Computed values

According to DFT (r2SCAN), K2Li3InS4 (space group Ibam, no. 72) has a cell volume V (Z = 4) of 894.4 Å³.